Calculated properties

## Y4Pd2Zn (R-3m)
DFT (r2SCAN) results
Y 4d PDOS per atom integrated over occupied states: 2.1
centroid of the occupied Y 4d PDOS (EF = 0): -1.91 eV
Pd 4d PDOS per atom integrated over occupied states: 9.2
centroid of the occupied Pd 4d PDOS (EF = 0): -3.58 eV
Zn 3d PDOS per atom integrated over occupied states: 9.9
centroid of the occupied Zn 3d PDOS (EF = 0): -7.32 eV

## Cu2In2SiS6 (No. 9)
DFT (r2SCAN) results
stiffness coefficient c44: 25.1 GPa
stiffness coefficient c55: 30.6 GPa
stiffness coefficient c66: 24.7 GPa
stiffness coefficient c15: -1.3 GPa
stiffness coefficient c25: -1.8 GPa
stiffness coefficient c35: 6.0 GPa

## Fm-3m ScSe(100) on F-43m AlP(100)
r²SCAN+rVV10 results
d_min (film–substrate): 2.66 Å
interfacial dipole: -1.24 eV

## Ga2Se2S (No. 160)
hybrid DFT (HSE06) results
remark: doubtful: it includes the strain energy of another functional's geometry
formation enthalpy: -0.62 eV per atom

## Cs3K7Zn4Sn4Te17 (No. 160), temperature: 300
Boltzmann equation in PET-MAD, on a structure that the potential relaxed and DFT didn't results
coherence fraction κC/κL at 300 K (MLIP, BTE): 53.00 %
four-phonon scattering fraction for heat-carrying phonons at 300 K (BTE, MLIP): 10.0 %
thermal-conductivity-weighted median phonon mean free path at 300 K from the BTE with a machine-learning interatomic potential: 14.7 nm
MLIP lattice thermal conductivity in the a direction at 300 K from the phonon BTE: 0.24 W/(m·K)
lattice thermal conductivity κb at 300 K from BTE calculations with an ML potential: 0.24 W/(m·K)
c-axis κ_lat at 300 K from Boltzmann transport with a machine-learned force field: 0.25 W/(m·K)

## Ca2Ir2B (No. 71)
DFT (r2SCAN) results
modulus of rigidity (G): 27.9 GPa
E-modulus: 75.5 GPa
ν: 0.35
mass density: 8.83 g/cm³
incompressibility K: 85.6 GPa
universal elastic anisotropy index: 9.3

## Sr2ZnO3 (No. 62), p-type transport
HSE06 with spin–orbit coupling results
maximum power factor divided by relaxation time at 300 K: 9.5 ×10¹⁰ W/(m K² s)
maximum power factor divided by relaxation time at 900 K: 22 ×10¹⁰ W/(m K² s)

## amorphous Si65Y22La13 oxide
hybrid DFT (HSE06) results
remark: a learned potential made the glass
calculated band gap (tail states included): 5.825 eV

## trigonal BaMg2As2(0001)/rhombohedral BaTiO3(11-20) interface
r²SCAN+rVV10 results
W_sep: 0.970 J/m2
d_min (film–substrate): 1.95 Å
interfacial dipole: 0.658 eV

## C12H14Cl4CuF2N2 (No. 14)
r²SCAN+rVV10 results
Cu NQCC (absolute value): 56.2 MHz
highest zero-field quadrupole resonance frequency of the Cu nuclei: 28.1 MHz
electric field gradient Vzz at F: 27.4 ×10²¹ V/m²
electric field gradient asymmetry η at the fluorine nucleus: 0.18

## HfTi2Al2 (No. 127), (100) facet, 14.7 Å thin film
DFT (r2SCAN) results
DOS within ~0.2 eV of EF: 1.023 states/eV per atom

## HgGe5Si2SbAs (No. 44)
r²SCANh results
mass density: 5.60 g/cm³
decomposition energy ΔEd (compound minus competing phases): 98 meV/atom

## Sn (tin) (No. 63), +1.5% equibiaxial strain in (001)
DFT (r2SCAN) results
maximum distance from Sn to its first-shell neighbors: 2.886 Å
out-of-plane strain ε⊥ for the (001) orientation: -0.899 %

## Cl (Cmce), at 6 GPa
G0W0+BSE results
exciton binding energy (lowest direct state): 1.670 eV
n at 589 nm including e–h interaction: 2.087

## Si–Al–Zr–O–N glass (22.8 at.% Si, 9.4 at.% Al, 7.1 at.% Zr, 34.6 at.% O and 26.1 at.% N)
r²SCAN with HSE06's shift results
remark: a learned potential made the glass
calculated Tauc gap energy ET: 3.960 eV
refractive index at 633 nm: 1.926

## ZrMoC2 (No. 166)
DFT (r2SCAN) results
volume per atom: 11.6 Å³ per atom

## Si (C2/m), +2% uniaxial strain along [100]
HSE12s results
calculated direct band gap: 1.124 eV
measured: unstrained Si (diamond, Fd-3m): smallest direct gap 3.3 eV (300 K)

## Ag2ZnGeTe4 (No. 82)
WC results
remark: doubtful: it includes the strain energy of another functional's geometry
formation enthalpy: -0.04 eV per atom

## Li2(OH)I (No. 62), Cl_O, at the allowed chemical potentials that minimize its formation energy
r²SCAN with HSE06 band edges results
E_f(q = +1, EF = E_VBM): 0.33 eV
E_f(q = 0, EF = E_VBM): 3.42 eV
E_f(q = -1, EF = E_VBM): 6.13 eV

## Na3YPa2Te6 (C2/m)
r²SCAN+rVV10 results
Pa-projected spin moment magnitude from a calculation with spin-orbit coupling: 1.31 μ_B

## WO3 (tungsten trioxide) (No. 204)
DFT (r2SCAN) results
electric field gradient Vzz at W: -0.41 ×10²¹ V/m²
electric field gradient asymmetry η at the tungsten nucleus: 0.00
electric field gradient Vzz at O: 3.04 ×10²¹ V/m²
electric field gradient asymmetry η at the oxygen nucleus: 0.01
O NQCC (absolute value): 1.88 MHz
highest zero-field quadrupole resonance frequency of the O nuclei: 0.565 MHz

## Y4ZnS3 (No. 221), spin-orbit: if heavy
phonons alone in r²SCAN, at 300 K results
resistivity due to electron-phonon scattering at 300 K: 51.98 micro-ohm cm
electron λ_mfp (300 K, r2SCAN, any SOC correction applied): 6.0 nm

## Sr4MgZn3 (No. 123)
DFT (r2SCAN) results
remark: metallic, and in good metals electrons carry most of the heat
B/G: 1.52
longitudinal acoustic velocity: 3.51 km/s
speed of sound (transverse waves): 2.08 km/s
average sound speed v_avg: 2.30 km/s
ΘD: 218 K
κL,min: 0.43 W/(m·K)

## Nb8Co2PdSb4 (No. 121)
DFT (r2SCAN) results
magnetic moment: 0.00 Bohr magnetons per atom

## Mg2Zn6S7Se (No. 8), V_Mg× (site 2 of 2), 32-atom supercell
DFT (r2SCAN) results
remark: doubtful: the moment doesn't fit the electron count, so bands are partly filled on this k-mesh
total magnetization of the cell: 1.853 μ_B
highest spin moment of any atom: 0.388 μ_B

## Sr2HoTaO6 (No. 14)
DFT (r2SCAN) results
shortest Ta–O distance: 1.99 Å
shortest Ho–O distance: 2.23 Å
shortest Sr–O distance: 2.51 Å

## FrMnP (No. 129)
r²SCAN+rVV10 results
electric field gradient Vzz at P: -0.32 ×10²¹ V/m²
electric field gradient asymmetry η at the phosphorus nucleus: 0.00

## Y6TeO12 (No. 148)
DFT (r2SCAN) results
compression modulus: 154 GPa

## Sc3RuIn (Fmmm)
DFT (r2SCAN) results
unscreened free-carrier plasma energy ħω_p: 2.59 eV
lowest principal unscreened plasma frequency: 2.41 eV
lowest plasmon energy: 12.95 eV
total solar absorptance of an opaque surface: 43 %
daylight transmittance of a 10 nm film: 24 %
bandwidth of hyperbolic dispersion: 0.00 eV

## Hf–La–Zr–O–N glass (20.9 at.% Hf, 15 at.% La, 3.6 at.% Zr, 38.7 at.% O and 21.8 at.% N)
r²SCAN+rVV10 results
remark: a learned potential made the glass
harmonic lattice specific heat CV at 100 K: 0.132 J/g·K
harmonic lattice specific heat CV at 150 K: 0.187 J/g·K
harmonic lattice specific heat CV at 200 K: 0.229 J/g·K
harmonic lattice specific heat CV at 250 K: 0.259 J/g·K
harmonic lattice specific heat CV at 300 K: 0.280 J/g·K
harmonic lattice specific heat CV at 400 K: 0.307 J/g·K

## BaPdCu5P2 (No. 123)
DFT (r2SCAN) results
P 3p PDOS per atom integrated over occupied states: 4.4
centroid of the occupied P 3p PDOS (EF = 0): -3.66 eV

## CsCeCoS3 (No. 63)
r²SCAN+rVV10 results
partial DOS of Ce 5d states at EF per eV and Ce atom: 0.040
partial DOS of Ce 4f states at EF per eV and Ce atom: 1.79
partial DOS of Co 3d states at EF per eV and Co atom: 0.25
partial DOS of S 3p states at EF per eV and S atom: 0.019